Simulation summary

SCAN+rVV10 gives Mn4Pd4Pt5 [I4/m] a density of states within about 0.4 eV of the Fermi energy of 0.655 states/eV per atom, a spin polarization ratio near the Fermi energy of 19.08 % and a maximum local spin moment of 4.025 μ_B.
rev-vdW-DF2 predicts that the Se_P defect (next to 3 Hf and 3 Zr) in HfP2Sb2Zr3 [P3m1, trigonal] (1 of 8 replaced) has a density of states within about 0.4 eV of the Fermi energy of 0.286 states/eV per atom.
HSE06 gives Y2ZnAl3 [P63/mmc] a density of states within about 0.4 eV of the Fermi energy of 0.517 states/eV per atom, a Hill shear modulus of 53.74 GPa, an E_Hill of 130.8 GPa, an elastic constant C11 of 159.8 GPa, an elastic constant C12 of 44.84 GPa and an elastic constant C13 of 40.96 GPa.
vdW-DF2 gives BaGaO8P2 [C2/m, monoclinic] a density of states within about 0.4 eV of the Fermi energy of 0.706 states/eV per atom.
HSE06 predicts that N12Nb3Ta5 [Pm, monoclinic] (remark: doubtful: the cells may differ in a second way, such as a distortion that only some of them made, so their differences needn't come from the stated change) has a density of states within about 0.4 eV of the Fermi energy of 0.188 states/eV per atom.
PBEsol gives Ge6Na [Cmcm, orthorhombic] a density of states within about 0.4 eV of the Fermi energy of 0.305 states/eV per atom, a Hill shear modulus of 16.57 GPa, an E_Hill of 44.96 GPa, a highest phonon frequency at q = 0 for the cell used in the calculation of 264.1 cm⁻¹, a ν (Hill average) of 0.357 and a longitudinal wave velocity of the polycrystalline aggregate of 3.893 km/s.
AM05 predicts that Ge3Nb4Sc4Sn [I4mm, tetragonal] has a density of states within about 0.4 eV of the Fermi energy of 0.781 states/eV per atom.
rVV10 gives Ge11Sn [C222, orthorhombic] ((010) in-plane biaxial strain of -1.5%, no out-of-plane cell relaxation) a density of states within about 0.4 eV of the Fermi energy of 0.047 states/eV per atom.
r²SCAN gives GaSiTi2Zn2Zr2 [C222, orthorhombic] a density of states within about 0.4 eV of the Fermi energy of 0.677 states/eV per atom.
r²SCAN predicts that Fe2IrZn [Cmmm, orthorhombic] (120° spiral magnetic order) (remark: doubtful: it relaxed to a cell whose proportions differ from the given one's by over 8%) has a density of states within about 0.4 eV of the Fermi energy of 0.800 states/eV per atom, a maximum local spin moment of 3.009 μ_B and an energy relative to the FM-initialized state of 145.5 meV per Fe atom.
optB86b-vdW predicts that TiVRu4Ni2 [Cmmm] has a density of states within about 0.4 eV of the Fermi energy of 0.911 states/eV per atom.
r2SCAN+rVV10+SOC predicts that GaLaY3Zn3 [R-3m, rhombohedral] (R-3m configuration, 50% heteroatomic pairs) has a density of states within about 0.4 eV of the Fermi energy of 0.754 states/eV per atom.
HSE06+D3(BJ) gives MoS8V2 [Cmm2, orthorhombic] a density of states within about 0.4 eV of the Fermi energy of 0.208 states/eV per atom.
HSE06 predicts that WC-type molybdenum mononitride has a density of states within about 0.4 eV of the Fermi energy of 0.454 states/eV per atom.
PBEsol gives Co2Sc7Se2 [Imm2, orthorhombic] a density of states within about 0.4 eV of the Fermi energy of 0.866 states/eV per atom.
HSE06 gives the Nb_Ti defect (site 2 of 3) in Cu3Ti5 [P4/mmm, tetragonal] (1 of 20 replaced) a density of states within about 0.4 eV of the Fermi energy of 0.565 states/eV per atom.
revTPSS gives AgCMnSc2 [P4/mmm, tetragonal] (under +2.25% shear between [001] and [110]) a density of states within about 0.4 eV of the Fermi energy of 0.613 states/eV per atom, a maximum local spin moment of 2.733 μ_B, an elastic strain energy of 1.561 meV per atom and a shear component of the stress tensor of 1.379 GPa.
r²SCAN predicts that the As_C defect (4-fold site) in C3GeSi3Sn [Amm2, orthorhombic] (1 of 12 replaced) has a density of states within about 0.4 eV of the Fermi energy of 0.107 states/eV per atom.
GAM predicts that Sc4AgZn [P4/mmm] has a density of states within about 0.4 eV of the Fermi energy of 1.402 states/eV per atom.
N12 gives Ag3LaLuSc [I4/mmm, tetragonal] a density of states within about 0.4 eV of the Fermi energy of 1.001 states/eV per atom.
PBEsol predicts that CoSiTi [Pnma, orthorhombic] has a density of states within about 0.4 eV of the Fermi energy of 0.763 states/eV per atom.
HSE06 predicts that In2Rh [Fm-3m, cubic] has a density of states within about 0.4 eV of the Fermi energy of 0.418 states/eV per atom.
PBEsol predicts that SSc2Se [R3m, rhombohedral] (remark: doubtful: the average over energy may be far from the value at the Fermi level itself, and can even change the other way) has a density of states within about 0.4 eV of the Fermi energy of 0.325 states/eV per atom.
r²SCAN predicts that the Ag_Cu defect in Bi4CuNi2 [P21/m, monoclinic] (1 of 4 replaced) (remark: doubtful: the cells may differ in a second way, such as a distortion that only some of them made, so their differences needn't come from the stated change) has a density of states within about 0.4 eV of the Fermi energy of 0.361 states/eV per atom.